Computed values

Compound & Space group & System & Method & Remark & Result \\
\hline
Ba$_{4}$B$_{2}$ON$_{4}$ & Cmce, no. 64 & antisite nitrogen on the boron sublattice & r2SCAN with HSE06 band edges & further charges may be stable & acceptor ionization energy (0/-) 3.19 eV; transition level ε(0/-) measured down from the CBM 0.81 eV \\
non-crystalline Ge$_{0.3333}$O$_{0.6667}$ & - & substitutional cadmium on the germanium site, avg. over sites & DFT-r2SCAN & the same calculation in HSE06 failed its lab check; a learned potential made the glass & acceptor ionization energy (0/-) 2.27 eV; transition level ε(-/2-) measured from the VBM 2.15 eV; transition level ε(0/2-) measured from the VBM 2.21 eV \\
MgZnSe2 & Pna21 & Al on Mg's site & DD-RSH-CAM & further charges may be stable & transition level ε(+/-) measured from the VBM 3.85 eV; transition level ε(+/-) measured down from the CBM 0.07 eV \\
α-Al$_{2}$O$_{3}$ & R$\bar{3}$c, no. 167 & ruthenium interstitial & DD-RSH-CAM & further charges may be stable & transition level ε(3+/2+) measured from the VBM 2.94 eV; transition level ε(3+/2+) measured down from the CBM 7.12 eV; transition level ε(2+/+) measured from the VBM 6.78 eV; transition level ε(2+/+) measured down from the CBM 3.28 eV \\
SrCaTeSe & R3m & Fe on Ca's site & DFT-HSE06 & - & transition level ε(+/0) measured from the VBM 0.05 eV; donor ionization energy (+/0) 2.36 eV; acceptor ionization energy (0/-) 2.00 eV; transition level ε(0/-) measured down from the CBM 0.41 eV \\
baddeleyite-type HfO$_{2}$ & - & substitutional niobium on the hafnium site adjacent to substitutional sulfur on the oxygen site & PBE0 & a level of Nb_Hf–S_O may be missing & transition level ε(5+/3+) measured from the VBM 1.67 eV; transition level ε(3+/+) measured from the VBM 2.14 eV; transition level ε(+/0) measured from the VBM 4.02 eV; acceptor ionization energy (0/-) 4.66 eV \\
ZrO$_{2}$ & P4$_{2}$/nmc, no. 137 & substitutional rhodium on the zirconium site & DD-RSH-CAM & further charges may be stable & transition level ε(3+/2+) measured from the VBM 0.94 eV; transition level ε(3+/2+) measured down from the CBM 5.72 eV; transition level ε(2+/0) measured from the VBM 2.26 eV; transition level ε(2+/0) measured down from the CBM 4.40 eV; acceptor ionization energy (0/-) 2.77 eV; transition level ε(0/-) measured down from the CBM 3.89 eV \\
AlN & - & aluminum vacancy adjacent to the hydrogen interstitial & DFT-HSE06 & - & transition level ε(+/0) measured from the VBM 1.04 eV; donor ionization energy (+/0) 4.56 eV; acceptor ionization energy (0/-) 1.89 eV; transition level ε(0/-) measured down from the CBM 3.71 eV; transition level ε(-/2-) measured from the VBM 2.30 eV; transition level ε(-/2-) measured down from the CBM 3.30 eV \\
Mg3Nb2O8 & Cmce & F on O's site, site 16g at 0.24 0.12 0.49 & r2SCAN with HSE06 band edges & further charges may be stable & transition level ε(+/0) measured from the VBM 4.27 eV; donor ionization energy (+/0) 1.84 eV; acceptor ionization energy (0/-) 4.75 eV; transition level ε(0/-) measured down from the CBM 1.36 eV \\
Cu2CdSiSeS3 & Cm & In on Cd's site & DFT-HSE06 & - & transition level ε(+/0) measured from the VBM 1.64 eV; donor ionization energy (+/0) 0.45 eV; acceptor ionization energy (0/-) 1.76 eV; transition level ε(0/-) measured down from the CBM 0.33 eV \\
KCuS & Pnma, no. 62 & substitutional phosphorus on the sulfur site & DFT-HSE06 & - & acceptor ionization energy (0/-) 1.64 eV; transition level ε(0/-) measured down from the CBM 1.30 eV \\
amorphous InGaZnO4 & - & Te on Ga's site, mean over sites & DFT-r2SCAN & the same calculation in HSE06 failed its lab check; a learned potential made the glass; only 3 of 6 sites gave a value & transition level ε(+/0) measured from the VBM 2.73 eV \\
Be$_{2}$TeSe & I$\bar{4}$2d, no. 122 & native beryllium interstitial & DFT-HSE06 & further charges may be stable & transition level ε(2+/0) measured from the VBM 1.66 eV; transition level ε(2+/0) measured down from the CBM 1.29 eV; acceptor ionization energy (0/-) 2.93 eV; transition level ε(0/-) measured down from the CBM 0.02 eV \\
1T-ZrS$_{2}$ & - & substitutional aluminum on the zirconium site & DD-RSH-CAM & - & transition level ε(+/-) measured from the VBM 0.49 eV; transition level ε(+/-) measured down from the CBM 1.40 eV \\
Sr$_{2}$NbN$_{3}$ & C2/c, no. 15 & substitutional lithium on the strontium site, 8f lattice site located at 0.24, 0.2, 0.86 & r2SCAN with HSE06 band edges & - & acceptor ionization energy (0/-) 0.55 eV; transition level ε(0/-) measured down from the CBM 2.81 eV \\
HfZrO$_{4}$ & P2$_{1}$, no. 4 & native zirconium interstitial & r2SCAN with HSE06 band edges & further charges may be stable & transition level ε(+/0) measured from the VBM 4.00 eV; donor ionization energy (+/0) 1.71 eV \\
Sr$_{2}$TaN$_{3}$ & C2/c, no. 15 & native tantalum interstitial & DD-RSH-CAM & further charges may be stable & transition level ε(5+/3+) measured from the VBM 1.47 eV; transition level ε(5+/3+) measured down from the CBM 2.53 eV; transition level ε(3+/+) measured from the VBM 2.35 eV; transition level ε(3+/+) measured down from the CBM 1.65 eV; transition level ε(+/0) measured from the VBM 2.80 eV; donor ionization energy (+/0) 1.20 eV \\
La$_{5}$O$_{2}$NS$_{4}$ & C2/m, no. 12 & lanthanum vacancy, Wyckoff position 4i (0.27, 0, 0.21) & r2SCAN with HSE06 band edges & further charges may be stable & transition level ε(+/-) measured from the VBM 0.42 eV; transition level ε(+/-) measured down from the CBM 1.85 eV; transition level ε(-/3-) measured from the VBM 0.50 eV; transition level ε(-/3-) measured down from the CBM 1.78 eV \\
TlNdS$_{2}$ & R$\bar{3}$m, no. 166 & native neodymium interstitial & r2SCAN+rVV10 with HSE06 band edges & 4f levels left out & transition level ε(3+/2+) measured from the VBM 1.06 eV \\
Se$_{2}$O$_{5}$ & P2$_{1}$/c, no. 14 & substitutional fluorine on the oxygen site, 4e Wyckoff site, (x, y, z) = (0.21, 0.61, 0.88) & DFT-HSE06 & - & transition level ε(+/-) measured from the VBM 2.04 eV; transition level ε(+/-) measured down from the CBM 2.63 eV \\
RbGe$_{3}$As$_{3}$ & Pnma, no. 62 & substitutional oxygen on the arsenic site, Wyckoff 4c, x = 0.12, y = 0.25, z = 0.42 & r2SCAN+rVV10 with HSE06 band edges & further charges may be stable & transition level ε(+/-) measured from the VBM 0.57 eV; transition level ε(+/-) measured down from the CBM 0.65 eV \\
zinc-blende GaSb & F-43m & interstitial H & DFT-r2SCAN & the host may rearrange around H_i(-1) & transition level ε(+/-) measured from the VBM 0.30 eV \\
w-BN & - & antisite boron on the nitrogen sublattice & r2SCAN with HSE06 band edges & - & transition level ε(2+/+) measured from the VBM 0.37 eV; transition level ε(2+/+) measured down from the CBM 6.17 eV; transition level ε(+/0) measured from the VBM 1.45 eV; donor ionization energy (+/0) 5.08 eV; transition level ε(-/2-) measured from the VBM 3.93 eV; transition level ε(-/2-) measured down from the CBM 2.60 eV \\
β-NbON & - & substitutional carbon on the oxygen site & DFT-HSE06 & - & transition level ε(4+/2+) measured from the VBM 1.59 eV; transition level ε(4+/2+) measured down from the CBM 1.17 eV; transition level ε(2+/+) measured from the VBM 2.01 eV; transition level ε(2+/+) measured down from the CBM 0.75 eV \\
CaLaGa3S7 & P21 & Si on Ga's site, site 2a at 0.45 0.5 0.9 & r2SCAN with HSE06 band edges & - & transition level ε(+/-) measured from the VBM 2.57 eV; transition level ε(+/-) measured down from the CBM 0.76 eV \\
3C-SiC & F-43m & Sr on Si's site & r2SCAN with HSE06 band edges & - & transition level ε(2+/+) measured from the VBM 0.65 eV; transition level ε(+/0) measured from the VBM 1.18 eV; donor ionization energy (+/0) 1.05 eV; acceptor ionization energy (0/-) 1.69 eV; transition level ε(0/-) measured down from the CBM 0.54 eV \\
Cu$_{2}$ZnSnSe$_{3}$S & P1, no. 1 & substitutional antimony on the tin site & DFT-HSE06 & - & transition level ε(+/0) measured from the VBM 0.51 eV; donor ionization energy (+/0) 0.40 eV \\
Zr$_{2}$N$_{2}$Se & P6$_{3}$/mmc, no. 194 & substitutional dysprosium on the zirconium site & r2SCAN with HSE06 band edges & 4f levels left out & acceptor ionization energy (0/-) 0.01 eV; transition level ε(0/-) measured down from the CBM 1.14 eV \\
Mg$_{2}$GaPN$_{4}$ & Pmn2$_{1}$, no. 31 & gallium vacancy & r2SCAN with HSE06 band edges & - & transition level ε(2-/3-) measured from the VBM 2.47 eV; transition level ε(2-/3-) measured down from the CBM 1.58 eV \\
MgHg$_{3}$S$_{4}$ & P$\bar{4}$3m, no. 215 & substitutional fluorine on the sulfur site & DFT-HSE06 & - & transition level ε(+/0) measured from the VBM 1.37 eV; donor ionization energy (+/0) 0.00 eV \\
Al$_{2}$SbAs & I$\bar{4}$2d, no. 122 & substitutional nickel on the aluminum site & DFT-HSE06 & - & acceptor ionization energy (0/-) 0.34 eV; transition level ε(0/-) measured down from the CBM 1.49 eV; transition level ε(-/2-) measured from the VBM 1.64 eV; transition level ε(-/2-) measured down from the CBM 0.19 eV \\
SiSe2 & I-42d & interstitial Se & r2SCAN+rVV10 with HSE06 band edges & further charges may be stable & transition level ε(2+/+) measured from the VBM 0.28 eV; transition level ε(2+/+) measured down from the CBM 2.99 eV; transition level ε(+/0) measured from the VBM 0.39 eV; donor ionization energy (+/0) 2.88 eV; transition level ε(0/2-) measured from the VBM 2.96 eV; transition level ε(0/2-) measured down from the CBM 0.31 eV \\